| compound | symmetry | method | result |
|---|---|---|---|
| Hf4BN3 | P4/mmm | r2SCAN meta-GGA | conventional cell volume 97.28 Å³; number of atoms in the cell 8; volume per atom 12.16 Å³ |
| GeSi2 | C2/m | PET-OMat-S (machine-learned potential) | unit cell volume (Z = 8) 513.6 Å³; volume per atom 21.40 Å³ |
| HfTa2Mo3C6 | P4/mmm | HISS | conventional cell volume 127.7 Å³; number of formula units Z 1; volume per atom 10.64 Å³ |
| Al4As3Sb | R3m | DFT-LDA | cell volume V (hexagonal axes, 24 atoms) 570.7 Å³ |
| Sn2OBr2·H2O | P42 | r2SCAN+rVV10 | unit cell volume 324.3 Å³; number of formula units Z 2; volume per atom 20.27 Å³ |
| Ta2GeB | P63/mmc | PET-OMat-S (machine-learned potential) | cell volume (Z = 2) 119.0 Å³ |
| Sc3In2N5 | R-3m | DFT (PBEsol) | conventional cell volume (hexagonal axes) 352.4 Å³; number of formula units Z 3; volume per atom 11.75 Å³ |
| CaMg2Hf9N3 | P-3m1 | DFT (PBEsol) | unit cell volume 266.7 Å³; number of formula units Z 1 |
| BaZn2GeGa | I4mm | SevenNet-0 (machine-learned potential) | unit cell volume (10 atoms) 225.2 Å³ |
| KSi3AsS5 | P1 | r2SCAN+rVV10 | conventional cell volume (10 atoms) 227.2 Å³ |
| simple cubic selenium | - | MACE-MPA-0 (machine-learned potential) | cell volume 23.45 Å³; number of atoms in the cell 1 |
| LaPt4B | P6/mmm | r2SCAN meta-GGA | cell volume V (12 atoms) 200.8 Å³ |